First-principles data

According to PET-MAD-S 1.6 (machine-learned potential), Hg4S2SeTe (I-42m, No. 121) has a shear modulus (Hill average) of 13.17 GPa, a Young's modulus (Hill average) of 36.21 GPa, an elastic constant C11 of 57.55 GPa, an elastic constant C12 of 43.68 GPa, an elastic constant C13 of 43.47 GPa and an elastic constant C33 of 56.88 GPa. At the MACE-MPA-0 (machine-learned potential) level, SrH2CdO2Cl2 (P3m1, No. 156) shows a shear modulus (Hill average) of 10.27 GPa, a Young's modulus (Hill average) of 27.65 GPa, an elastic constant C11 of 64.42 GPa, an elastic constant C12 of 33.06 GPa, an elastic constant C13 of 18.23 GPa and an elastic constant C33 of 30.24 GPa. At the PET-OMat-S (machine-learned potential) level, Y2ScZn (P4mm) shows a shear modulus (Hill average) of 27.86 GPa, a Young's modulus (Hill average) of 69.97 GPa, an elastic constant C11 of 77.34 GPa, an elastic constant C12 of 35.23 GPa, an elastic constant C13 of 33.30 GPa and an elastic constant C33 of 71.78 GPa. According to SevenNet-l3i5 (machine-learned potential), CaCuNiGa2 (I-4m2, No. 119) has a shear modulus (Hill average) of 17.69 GPa, a Young's modulus (Hill average) of 49.07 GPa, an elastic constant C11 of 95.55 GPa, an elastic constant C12 of 49.69 GPa, an elastic constant C13 of 66.35 GPa and an elastic constant C33 of 99.51 GPa. At the PET-OMat-S (machine-learned potential) level, Cr4Al (I4/m, No. 87) shows a shear modulus (Hill average) of 102.7 GPa, a Young's modulus (Hill average) of 261.0 GPa, an elastic constant C11 of 320.2 GPa, an elastic constant C12 of 118.3 GPa, an elastic constant C13 of 124.7 GPa and an elastic constant C33 of 334.2 GPa. According to MACE-MPA-0 (machine-learned potential), Bi2RuAlO6 (R-3, No. 148) has a shear modulus (Hill average) of 46.92 GPa, a Young's modulus (Hill average) of 123.7 GPa, an elastic constant C11 of 202.8 GPa, an elastic constant C12 of 125.5 GPa, an elastic constant C13 of 58.77 GPa and an elastic constant C33 of 157.9 GPa. According to GFN1-xTB (tight binding), Pb3CdSe4 (I4/mmm, No. 139) has a shear modulus (Hill average) of 29.47 GPa, a Young's modulus (Hill average) of 78.59 GPa, an elastic constant C11 of 200.0 GPa, an elastic constant C12 of -0.92 GPa, an elastic constant C13 of 41.66 GPa and an elastic constant C33 of 142.7 GPa. At the PET-MAD-S 1.6 (machine-learned potential) level, AgCu2PTe4 (I-42m) shows a shear modulus (Hill average) of 19.63 GPa, a Young's modulus (Hill average) of 52.28 GPa, an elastic constant C11 of 70.32 GPa, an elastic constant C12 of 47.01 GPa, an elastic constant C13 of 42.84 GPa and an elastic constant C33 of 62.85 GPa. According to EAM (force field), WNi3 (P2_1/m, No. 11) (remark: doubtful: it relaxed to a cell whose proportions differ from the given one's by over 8%) has a shear modulus (Hill average) of 58.09 GPa, a Young's modulus (Hill average) of 156.0 GPa, a Poisson's ratio (Hill average) of 0.343, a longitudinal speed of sound in a polycrystal of 4.423 km/s, a transverse speed of sound in a polycrystal of 2.161 km/s and an elastic Debye temperature of 315.6 K. At the Stillinger-Weber (force field) level, ZnCdSe2 (P3m1, No. 156) (3 + 3 superlattice) shows a shear modulus (Hill average) of 29.97 GPa, a Young's modulus (Hill average) of 77.12 GPa, a Poisson's ratio (Hill average) of 0.287, a longitudinal speed of sound in a polycrystal of 4.246 km/s, a transverse speed of sound in a polycrystal of 2.322 km/s and an elastic Debye temperature of 263.4 K.